Q: What does DFT-HSE06 give for AlO₄Sb [No. 113]?
A: The conventional cell volume (36 atoms) is 366.1 Å³ and the volume per atom is 10.17 Å³.

Task: estimate the DFT-r2SCAN result for cubic MoO₃Sr [No. 221].
Answer: conventional cell volume 63.35 Å³ and number of formula units Z 1

Task: estimate the r2SCAN-L result for AlB₃N₃P [No. 160].
Answer: cell volume V (hexagonal axes, 24 atoms) 205.9 Å³ and volume per atom 8.577 Å³

Q: What does DFT-r2SCAN give for LaMgZr₂ [No. 99]?
A: The cell volume V is 105.3 Å³, the number of atoms in the cell is 4 and the volume per atom is 26.33 Å³.

Q: What does WC give for rock-salt CdSe?
A: The unit cell volume (8 atoms) is 178.3 Å³ and the volume per atom is 22.28 Å³.

Q: What does DFT-r2SCAN give for AgAl₂O₈Si₂Tl [No. 146]?
A: The cell volume V (hexagonal axes) is 2253 Å³, the number of atoms in the cell is 126 and the volume per atom is 17.88 Å³.

Task: estimate the HISS result for ordered Zn₀.₇₅Cd₀.₂₅Sn₂ [No. 221].
Answer: cell volume V (12 atoms) 310.1 Å³ and volume per atom 25.84 Å³

Task: estimate the DFT-r2SCAN result for AuLaTe [No. 129].
Answer: unit cell volume 176.0 Å³ and number of atoms in the cell 6